We ran PBE0 on monoclinic In4NSbPAs (space group Cm) and found that its average volume per atom is 25.2 Å³ per atom.
We ran r²SCAN+rVV10 on amorphous Sn0.47Zn0.3Zr0.23O1.7 (remark: a learned potential made the glass) and found that its specific mass is 6.10 g/cm^3.
When Sc4MgFe (space group F-43m) is calculated with r2SCAN meta-GGA, the average volume per atom is 22.0 Å³ per atom.
When YCo3Ga2 (space group Cmmm) is calculated with r2SCAN meta-GGA, the single-crystal elastic constant C44 is 71.3 GPa, the single-crystal elastic constant C55 is 79.2 GPa and the single-crystal elastic constant C66 is 59.7 GPa.
When Lu on the Ga site in triclinic Lu5GaS9 (space group P-1) (at the allowed chemical potentials that minimize its formation energy) is calculated with r²SCAN with HSE06 band edges, the defect formation energy at the valence band maximum (q = +4) is 0.11 eV, the defect formation energy at the valence band maximum (q = +2) is 0.19 eV, the defect formation energy at the valence band maximum (q = +1) is 0.08 eV and the defect formation energy at the valence band maximum (q = 0) is 0.95 eV.
We ran r2SCAN meta-GGA on Ta2Co3Ni2 (space group C2/m) and found that its single-crystal elastic constant C44 is 138 GPa, its single-crystal elastic constant C55 is 78.0 GPa, its single-crystal elastic constant C66 is 139 GPa, its single-crystal elastic constant C15 is -13.1 GPa, its single-crystal elastic constant C25 is 16.9 GPa and its single-crystal elastic constant C35 is 49.4 GPa.
When negative charge carriers (e⁻) in rhombohedral TlTbTe2 (space group R-3m) is calculated with HSE06 hybrid DFT, the thermoelectric power (TEP) at 300 K with doping of 1e+18 per cubic centimetre is -598 μV/K, the thermoelectric power (TEP) at 300 K with doping of 1e+19 per cubic centimetre is -400 μV/K, the thermoelectric power (TEP) at 300 K with doping of 1e+20 per cubic centimetre is -208 μV/K and the thermoelectric power (TEP) at 300 K with doping of 1e+21 per cubic centimetre is -55 μV/K.
We ran r2SCAN meta-GGA on Hf3PtAl3Ge2 (space group P-62m) and found that its Drude plasma frequency is 3.16 eV, its √⟨v_F²⟩ is 3.44 ×10⁵ m/s, its bulk resistivity × electron mean free path is 19.3 ×10⁻¹⁶ Ω m², its minimum plasma frequency is 2.29 eV, its maximum Drude plasma frequency is 3.51 eV and its ρλ along the most favorable axis is 16.3 ×10⁻¹⁶ Ω m².
We ran r²SCAN with HSE06 band edges on H in an interstitial position in orthorhombic Sr3CaO4 (space group Cmmm) (at the allowed chemical potentials that minimize its formation energy) and found that its defect formation energy E^f for a mid-gap Fermi level is 1.06 eV.
When orthorhombic TlCuZrSe3 (space group Cmcm) is calculated with r²SCAN shifted to the HSE06 gap, the calculated energy difference ΔE (absorption onset minus band gap) is 0.16 eV, the threshold energy for direct absorption of 10 per micrometer is 2.22 eV, the direct contribution to the absorption coefficient at 589 nm is 8.4 per μm and the limiting efficiency of a 0.5-micrometre-thick solar cell based on the direct absorption spectrum is 27.7 %.
When a (101) slab of tetragonal SrAl2Te4 (space group P4/nbm) (film 7.7 angstroms in thickness) is calculated with TASK, the calculated smallest valence-to-conduction band gap at the same k-point is 2.948 eV.
When Li2Mg3Ir2Al (space group P-4m2) is calculated with r2SCAN meta-GGA, the average volume per atom is 15.1 Å³ per atom.
We ran r2SCAN meta-GGA on hexagonal Ce3AlVS7 (space group P6_3) and found that its magnitude of the V quadrupole coupling constant is 0.772 MHz and its max. NQR freq. (V) is 0.165 MHz.
We ran r²SCAN+U+rVV10 on trigonal PaTiI6 (space group P-31m) and found that its average volume per atom is 41.4 Å³ per atom.
When cubic Ru3Pt (space group Pm-3m) is calculated with MS-B86bl, the average volume per atom is 13.8 Å³ per atom.
We ran r²SCAN with the coupling to phonons on LaAg2Zn3 (space group P6/mmm) and found that its linear specific heat coefficient γel (r2SCAN, incl. any SOC correction) is 10.39 mJ/(mol K²).
We ran r2SCAN meta-GGA on rhombohedral CaPd4CuGa2 (space group R-3m) and found that its Ca 3d contribution to N(EF) in states per eV per Ca atom is 0.32, its Pd 4d contribution to N(EF) in states per eV per Pd atom is 0.25, its Cu 3d contribution to N(EF) in states per eV per Cu atom is 0.15, its Ga 4s contribution to N(EF) in states per eV per Ga atom is 0.072 and its Ga 4p contribution to N(EF) in states per eV per Ga atom is 0.61.
When tetragonal FeNi4Rh4 (space group I4/mmm) is calculated with r2SCAN meta-GGA, the iron electric field gradient (Vzz) is -1.84 ×10²¹ V/m², the iron electric field gradient (EFG) asymmetry parameter is 0.00, the nickel electric field gradient (Vzz) is -0.36 ×10²¹ V/m², the nickel electric field gradient (EFG) asymmetry parameter is 0.41, the magnitude of the Ni quadrupole coupling constant is 1.39 MHz and the max. NQR freq. (Ni) is 0.716 MHz.
We ran r2SCAN meta-GGA on orthorhombic PdHf2O5 (space group P2_12_12_1) and found that its enthalpy of formation is -2.85 eV atom⁻¹.
When Sr4Ga3Ge (space group Pmm2) is calculated with r2SCAN meta-GGA, the closest Ga–Ga contact distance is 2.57 Å, the NN Ga–Ge separation is 2.67 Å, the NN Sr–Ge separation is 3.33 Å and the NN Sr–Ga separation is 3.34 Å.
When tetragonal Pd9AuSb2 (space group P4/mmm) is calculated with r2SCAN meta-GGA, the g(EF) is 0.46 per eV per atom.
When negative charge carriers (e⁻) in trigonal CdZn4Te5 (space group P3m1) is calculated with r²SCAN+SOC, the thermoelectric power (TEP) at 900 K with doping of 1e+18 per cubic centimetre is -410 μV/K, the thermoelectric power (TEP) at 900 K with doping of 1e+19 per cubic centimetre is -232 μV/K and the thermoelectric power (TEP) at 900 K with doping of 1e+20 per cubic centimetre is -130 μV/K.
We ran r²SCAN+rVV10 shifted to the HSE06 gap on tetragonal Cs4TlSbCl12 (space group I4_1/amd) and found that its n(E ⊥ c) at 589 nm is 1.93 and its RI at 589 nm (along c) is 1.92.
When monoclinic Hg2GeF8 (space group C2/m) is calculated with r2SCAN meta-GGA, the splitting of the top two valence bands is 0.18 eV.